Calculated properties

According to r2SCAN, ErPt2Si [Pnma] has a colour CIELAB (L*) of 76, a colour CIELAB (a*) of -1, a colour CIELAB (b*) of 2 and a colour CIELAB (C*) of 2.
According to r2SCAN, Zn3RhNi2 [Cmmm] has a colour CIELAB (L*) of 81, a colour CIELAB (a*) of -1, a colour CIELAB (b*) of 6 and a colour CIELAB (C*) of 6.
At the r2SCAN level, YScAg6 [C2/m] shows a colour CIELAB (L*) of 76, a colour CIELAB (a*) of 3, a colour CIELAB (b*) of 8 and a colour CIELAB (C*) of 9.
According to r2SCAN, Zn6IrCa2 [P-3m1] has a colour CIELAB (L*) of 84, a colour CIELAB (a*) of 0.00, a colour CIELAB (b*) of 4 and a colour CIELAB (C*) of 4.
At the r2SCAN level, Zn2Ca3Si3 [Cmcm] shows a colour CIELAB (L*) of 74, a colour CIELAB (a*) of -1, a colour CIELAB (b*) of -1 and a colour CIELAB (C*) of 1.
According to r2SCAN, Co2KS2 [I4/mmm] has a colour CIELAB (L*) of 62, a colour CIELAB (a*) of -20, a colour CIELAB (b*) of 8 and a colour CIELAB (C*) of 21.
At the r2SCAN level, YMg14Ga [P-6m2] shows a colour CIELAB (L*) of 92, a colour CIELAB (a*) of 1, a colour CIELAB (b*) of 0.00 and a colour CIELAB (C*) of 1.
At the r2SCAN level, Pt4Ca2Ge3Si [P-4m2] shows a colour CIELAB (L*) of 82, a colour CIELAB (a*) of 0.00, a colour CIELAB (b*) of 14 and a colour CIELAB (C*) of 14.
According to r2SCAN, In4CuRh3 [I4/mmm] has a colour CIELAB (L*) of 71, a colour CIELAB (a*) of 5, a colour CIELAB (b*) of 3 and a colour CIELAB (C*) of 6.
According to r2SCAN, americium oxychloride [P4/nmm] has a colour CIELAB (L*) of 43, a colour CIELAB (a*) of -1 and a colour CIELAB (b*) of -4.
At the r2SCAN+rVV10 level, RuKP [P4/nmm] shows a colour CIELAB (L*) of 65, a colour CIELAB (a*) of -6, a colour CIELAB (b*) of 5 and a colour CIELAB (C*) of 8.
According to r2SCAN, RhNi2Sc8 [C2/m] has a colour CIELAB (L*) of 74, a colour CIELAB (a*) of 2, a colour CIELAB (b*) of 1 and a colour CIELAB (C*) of 2.
At the r2SCAN level, Cu6Ba2As3 [P-62m] shows a colour CIELAB (L*) of 70, a colour CIELAB (a*) of 6, a colour CIELAB (b*) of -4 and a colour CIELAB (C*) of 7.
At the r2SCAN level, Cu2Li3Ge2 [R-3m] shows a colour CIELAB (L*) of 74, a colour CIELAB (a*) of 15, a colour CIELAB (b*) of 11 and a colour CIELAB (C*) of 19.
At the r2SCAN level, CuRhNi2 [P4/mmm] shows a colour CIELAB (L*) of 88, a colour CIELAB (a*) of 1, a colour CIELAB (b*) of 4 and a colour CIELAB (C*) of 4.
At the r2SCAN level, La3Ta2N6 [I4/mmm] shows a colour CIELAB (L*) of 59, a colour CIELAB (a*) of -7, a colour CIELAB (b*) of -1 and a colour CIELAB (C*) of 7.